{"compound": "ordered Sr₀.₅Ca₀.₅O", "space_group": "No. 166", "system": "neutral V_{O}, oxygen chemical potential at its upper limit", "method": "r2SCAN meta-GGA", "E_f (unrelaxed) [eV]": 7.21, "change in total magnetization [Bohr magnetons]": 0.0}
{"compound": "LaNI", "space_group": "No. 12", "method": "r2SCAN+rVV10 shifted to the HSE06 gap", "refractive index at 589 nm normal to the ab plane": 2.55, "refractive index along the a axis at 589 nm": 2.80, "refractive index for 589 nm light polarised parallel to the b-axis": 2.92}
{"compound": "COS (carbonyl sulfide)", "space_group": "No. 160", "system": "(10-10) biaxial strain, ε = -1%", "method": "r2SCAN+D3(BJ)", "E_strain [meV atom⁻¹]": 0.278, "mean biaxial stress (tension positive) [GPa]": -0.223}
{"compound": "V₇Ni", "space_group": "No. 229", "system": "Co_{Ni}, 1/4 substitution", "method": "PET-OMat-S (machine-learned potential)", "ΔE_sub [eV]": -0.33}
{"compound": "MgScSn₂", "space_group": "No. 123", "method": "AM05", "D(E) averaged from about 0.2 eV below to about 0.2 eV above E_F [states/eV per atom]": 0.526}
{"compound": "Pt₅Cu₂Ge", "space_group": "No. 65", "method": "r2SCAN meta-GGA", "volume [Å³ per atom]": 14.3}
{"compound": "Cs3NaPb4", "space_group": "Cmcm", "method": "r2SCAN meta-GGA", "Cs RMS displacement per axis at 298 K [angstrom]": 0.211, "Na RMS displacement per axis at 298 K [angstrom]": 0.205, "Pb RMS displacement per axis at 298 K [angstrom]": 0.186}
{"compound": "Rb₄PbO₃", "space_group": "No. 61", "method": "r2SCAN meta-GGA", "d_NN(Pb–O) [angstrom]": 2.17, "d_NN(Rb–O) [angstrom]": 2.73}